rev-vdW-DF2 run on matlockite-type BrFPb finished: bulk modulus B = 45 GPa
r²SCAN run on thallium gallium aluminum oxide TlGa₈Al₃O₁₇ in R3m, without spin polarization finished: bulk modulus B = 162 GPa
PET-OMat-S (machine-learned potential) run on Ca2CoNi3P4 in P-4m2 finished: bulk modulus B = 119 GPa
r²SCAN run on strontium scandium oxide Sr₂Sc₂O₅ in C2/m finished: bulk modulus B = 88 GPa